DFT results

CoRuAl (I4mm) / DFT-PBEsol / DOS near E<sub>F</sub> (about ±0.2 eV): 0.834 states/eV per atom / average v<sub>F</sub>: 2.745 10⁵ m/s / spin polarization P close to the Fermi level: 4.74 % / polycrystalline shear modulus in the Voigt-Reuss-Hill approximation: 105.5 GPa / Young's modulus (Voigt–Reuss–Hill average): 271.9 GPa / elastic modulus C<sub>11</sub>: 315.9 GPa
CaLaAgTeSe2 (Cmcm) / r2SCAN+rVV10 / rigidity modulus: 12.0 GPa / tensile modulus: 32.8 GPa / Poisson's ratio: 0.36 / mass density: 5.56 g/cm³ / bulk modulus B: 39.0 GPa / universal anisotropy index A^U: 14
YP5 (P21/m), (10-1) surface / DFT-r2SCAN (remark: on (10−1), next to P and Y) / DFT-r2SCAN reaction barrier for H<sub>2</sub> dissociation from the adsorbed molecular precursor: 1.13 eV / r2SCAN H<sub>2</sub>(g) dissociative chemisorption barrier: 0.907 eV / r2SCAN dissociative adsorption energy of H<sub>2</sub> (adjacent fragments): 0.61 eV / DFT-r2SCAN transition-state energy for bond cleavage in H<sub>2</sub>: 0.91 eV
V<sub>2</sub>MnRu<sub>3</sub> (P4/mmm) / DFT-PBEsol (remark: not the ground state) / DOS near E<sub>F</sub> (about ±0.2 eV): 0.802 states/eV per atom / spin polarization P close to the Fermi level: 22.23 % / largest single-site spin moment (m<sub>max</sub>): 3.410 μ_B
CaCu<sub>11</sub>Si (P-1), neutral missing Cu atom (VCu) (next to 1 Ca, 12 Cu and 1 Si), 26-atom supercell, elemental reference states / optPBE-vdW (remark: doubtful: it includes the strain energy of another functional's geometry) / E<sub>form</sub>: 0.66 eV
LuNi (010) (Pnma), film 8.0 angstroms in thickness / r2SCAN+rVV10 / WF: 3.78 eV
AgSc<sub>5</sub>Se<sub>8</sub> (F-43m), calculated at 300 K / r2SCAN+rVV10 / median mean free path of heat-carrying phonons: 52 nm / median group velocity v<sub>g</sub> of the heat carriers: 1.9 km s⁻¹ / thermal-conductivity-weighted median phonon lifetime: 22 ps
Ca<sub>2</sub>RhPt<sub>3</sub>Sn<sub>4</sub> (P-4m2) / DFT-r2SCAN / bulk modulus B: 100 GPa
YIr<sub>2</sub>GaSi (P4/nmm) / DFT-r2SCAN / avg. Bader vol. (Y): 14.5 Å3 / avg. Bader vol. (Ir): 23.8 Å3 / avg. Bader vol. (Ga): 13.7 Å3 / avg. Bader vol. (Si): 9.8 Å3
LiNbO3-type zinc metastannate / DFT-r2SCAN / rigidity modulus: 84 GPa / tensile modulus: 221 GPa
TlIrOsO6 (Imma) / DFT-r2SCAN / volume per atom: 14.1 A^3/atom
C<sub>12</sub>H<sub>9</sub>ClN<sub>2</sub>O<sub>4</sub>S (Cc) / DFT-HSE06 / calculated bandgap energy: 3.06 eV
ZrWN<sub>2</sub> (P-6) / PET-MAD-S 1.6 (machine-learned potential) / lowest optical phonon frequency at Γ (imaginary shown as negative): 138.3 cm^-1
MgZn<sub>7</sub>O<sub>8</sub> (Cm) / DFT-r2SCAN / calculated bandgap energy: 1.54 eV
BaHgSe<sub>2</sub> (Pmc2<sub>1</sub>), Se-site N (NSe), Wyckoff site 2b, x = 0.5, y = 0.02, z = 0.28 / r2SCAN+rVV10 with HSE06 band edges / 0–0 transition energy for electron capture starting from charge state 0: 0.88 eV / relaxation energy for electron capture in charge state 0: 0.46 eV / average vibrational quantum for electron capture by a centre of charge 0: 17 meV / Huang–Rhys factor S (lower bound, electron capture, q = 0): 26.2 / classical barrier for electron capture by multiphonon emission at a center of charge 0: 0.10 eV / peak photon energy emitted if electron capture by the 0 charge state is radiative: 0.42 eV
Sc<sub>4</sub>Ti<sub>2</sub>Ge<sub>3</sub>C<sub>3</sub> (C2/c) / DFT-r2SCAN / intraband plasma frequency: 2.26 eV / v<sub>F</sub>,rms: 2.77 ×10⁵ m/s / λ × ρ<sub>0</sub>: 29.8 ×10⁻¹⁶ Ω m² / ħω_p,min: 0.95 eV / maximum plasma frequency: 2.71 eV / product of bulk resistivity and mean free path (ρ<sub>0λ</sub>) along the optimal axis: 21.4 ×10⁻¹⁶ Ω m²
Pb<sub>3</sub>Po<sub>2</sub>Br<sub>2</sub> (C2/m) / DFT-HSE06 / calculated direct gap E<sub>g</sub>^dir: 1.21 eV / calculated band gap including spin-orbit coupling: 0.07 eV / calculated minimum vertical band gap in the presence of SOC: 0.16 eV
Pr<sub>3</sub>PdPt<sub>8</sub> (R3m) / DFT-r2SCAN / formation energy: -0.96 eV/atom
BaB<sub>6</sub> (barium hexaboride) (Pm-3m) / B3LYP / formation energy: -0.49 eV/atom; vs expt.: formation enthalpy -79.6 kcal/mol (298 K)
hexagonal ZnO(0001)A grown on cubic CeO<sub>2</sub>(111) / r2SCAN+rVV10 with HSE06 band edges / valence band lineup (ZnO measured from CeO<sub>2</sub>): 0.46 eV / conduction band lineup (ZnO measured from CeO<sub>2</sub>): -0.50 eV
V<sub>3</sub>W<sub>2</sub> (R-3m) / PET-OMAD-S (machine-learned potential) / volume per atom: 14.0 A^3/atom
MoIr<sub>3</sub>BeSi<sub>2</sub> (Pnma) / DFT-PBEsol / magnetic moment: 0.00 μB/atom
GaAl<sub>2</sub>P<sub>3</sub> (010) (Cc), GaAlP<sub>2</sub>-terminated, with Al<sub>2</sub>P<sub>2</sub> beneath / DFT-r2SCAN / outward shift δz of outer P atoms with respect to mid-slab: 0.16 Å / outward shift δz of outer Al atoms with respect to mid-slab: -0.44 Å / outward shift δz of outer Ga atoms with respect to mid-slab: -0.44 Å
KSmSe<sub>2</sub> (R-3m), at a pressure of 1.5 GPa / DFT-PBEsol / volume per atom: 28.4 A^3/atom
La<sub>3</sub>Co<sub>2</sub>Si<sub>3</sub> (P2<sub>1</sub>/m) / DFT-r2SCAN / volume per atom: 21.4 A^3/atom
La<sub>7</sub>GdO<sub>12</sub> (101) (I2<sub>1</sub>2<sub>1</sub>2<sub>1</sub>), LaO<sub>2</sub>-terminated, with La<sub>3</sub>O<sub>3</sub> beneath, from the bulk band edges / DFT-r2SCAN / surface ionization potential: 4.46 eV
ZnIn<sub>2</sub>Se<sub>4</sub> (zinc indium selenide) (P-42m), under biaxial strain of -2% in the (001) plane / DFT (LDA) (remark: without LO-TO splitting) / maximum zone-center phonon frequency (no LO-TO splitting): 230 cm^-1
Mn<sub>3</sub>TiO<sub>8</sub> (R-3m) / r2SCAN+U+rVV10 / exfoliation energy: 21.4 meV/Å^2 / per-atom exfoliation energy: 52 meV atom⁻¹ / exfoliation energy relative to a lower-energy bulk stacking: 21.7 meV/Å^2 / IE (monolayer): 8.79 eV
TiP2Se6 (R3), at 600 K / r2SCAN+rVV10 / κ<sub>L</sub> along a: 2.6 W/m·K / κ<sub>L</sub> along b: 2.6 W/m·K / c-axis lattice thermal conductivity: 0.54 W/m·K
Sc3RuB7 (Cmcm) / isotropic Eliashberg theory in r2SCAN / isotropic Migdal–Eliashberg critical temperature: 0.0 K
TaNb3C4 (Cmmm), neutral C vacancy / r2SCAN with the RPA's correction / RPA-corrected vacancy formation energy of the most electronegative element: 0.32 eV
Y<sub>2</sub>CuAuAl<sub>6</sub> (P4mm) / DFT-r2SCAN / absorption cross section per particle volume (C<sub>abs</sub>/V) for a small sphere immersed in water, 400 to 700 nm: 12 μm²/μm³ / absorption cross section per particle volume (C<sub>abs</sub>/V) for a small sphere immersed in water, 700 to 1350 nm: 4.4 μm²/μm³